First-principles data

## Cu$_3$SnO$_4$ [Cm]
r2SCAN meta-GGA results
bulk modulus: 72 GPa

## Ca$_2$PBr [R-3m]
r2SCAN+rVV10 results
bulk modulus: 40 GPa

## Ca$_2$ScInO$_5$ [Cmc2$_1$]
r2SCAN meta-GGA results
bulk modulus: 82 GPa

## ordered CdS$_{0.5}$Se$_{0.5}$ [I-42d]
HSE06 hybrid DFT results
bulk modulus: 55 GPa

## CsMnBi [P4/nmm]
r2SCAN+rVV10 results
bulk modulus: 20 GPa

## PtVO$_4$ [Pmc2$_1$]
r2SCAN+U results
bulk modulus: 139 GPa

## ScHfAs2 [I41/amd]
r2SCAN meta-GGA results
bulk modulus: 113 GPa

## Zr$_5$CuSb$_3$ [P6$_3$/mcm]
r2SCAN meta-GGA results
bulk modulus: 124 GPa

## K$_3$(B$_{12}$H$_{12}$)Br [R-3m]
r2SCAN meta-GGA results
bulk modulus: 18 GPa

## Ti$_3$TaGe$_2$ [P-3m1]
DFT (PBEsol) results
bulk modulus: 157 GPa

## CaCo$_2$P$_2$ [I4/mmm]
r2SCAN meta-GGA results
bulk modulus: 100 GPa

## CaRhCu [Imma]
r2SCAN meta-GGA results
bulk modulus: 106 GPa

## Ta$_2$VPt [Ama2]
r2SCAN meta-GGA results
bulk modulus: 227 GPa

## orthorhombic cobalt diselenide
r2SCAN meta-GGA results
bulk modulus: 100 GPa

## Ni$_6$SnSb [R-3m], 2 + 2 superlattice
PET-OMat-S (machine-learned potential) results
bulk modulus: 167 GPa

## SrNb$_2$O$_5$ [Cmmm]
DFT (PBEsol) results
bulk modulus: 202 GPa